First-principles data

compound & space group & theory & result \\
\hline
ScPdGe & P-62m, No. 189 & r²SCAN & ρλ along the worst axis 18.9 ×10⁻¹⁶ Ω m² \\
BaSrGa$_2$Si$_2$ & P-3m1, No. 164 & r²SCAN & ρλ along the worst axis 43.9 ×10⁻¹⁶ Ω m² \\
CaLa4Y3Te8 & R-3m & r2SCAN+rVV10 & ρλ along the worst axis 19.5 ×10⁻¹⁶ Ω m² \\
Au$_5$GaSn$_4$ & P1, No. 1 & r²SCAN & ρλ along the worst axis 17.1 ×10⁻¹⁶ Ω m² \\
TaCoIr$_2$ & P4/mmm, No. 123 & r²SCAN & ρλ along the worst axis 17.4 ×10⁻¹⁶ Ω m² \\
Hf$_2$Ti$_2$N$_3$ & C2/m, No. 12 & r²SCAN & ρλ along the worst axis 19.1 ×10⁻¹⁶ Ω m² \\
UNi2Si2 & I4/mmm & r²SCAN & ρλ along the worst axis 32.7 ×10⁻¹⁶ Ω m² \\
Y$_6$Rh$_2$N & P2$_1$/c, No. 14 & r²SCAN & ρλ along the worst axis 33.8 ×10⁻¹⁶ Ω m² \\
Y$_2$Co$_3$ & Cmce, No. 64 & r²SCAN & ρλ along the worst axis 59.4 ×10⁻¹⁶ Ω m² \\
SrZrBi$_2$ & R-3m, No. 166 & r2SCAN+rVV10 & ρλ along the worst axis 77.5 ×10⁻¹⁶ Ω m² \\
NaCePu$_2$S$_4$ & P2/m, No. 10 & r²SCAN & ρλ along the worst axis 326 ×10⁻¹⁶ Ω m²; current spin polarization 46 % \\
TaRh$_2$Pd & P4/mmm, No. 123 & r²SCAN & ρλ along the worst axis 11.5 ×10⁻¹⁶ Ω m² \\
Mn$_3$Rh & I4/mmm, No. 139 & r²SCAN & ρλ along the worst axis 29.8 ×10⁻¹⁶ Ω m²; current spin polarization -18 % \\
CrFe$_3$Pd$_6$ & P2$_1$/m, No. 11 & r²SCAN & ρλ along the worst axis 27.1 ×10⁻¹⁶ Ω m²; current spin polarization 71 % \\
Mg$_3$Pt$_{12}$Ga & P4/mmm, No. 123 & r²SCAN & ρλ along the worst axis 12.9 ×10⁻¹⁶ Ω m² \\
BaIn2Ge & Cmcm & r²SCAN & ρλ along the worst axis 110 ×10⁻¹⁶ Ω m² \\
NiCu$_2$ & Cm, No. 8 & r²SCAN & ρλ along the worst axis 10.9 ×10⁻¹⁶ Ω m²; current spin polarization 28 % \\
Ti$_3$Ta$_3$Sb$_2$ & R32, No. 155 & r²SCAN & ρλ along the worst axis 12.3 ×10⁻¹⁶ Ω m² \\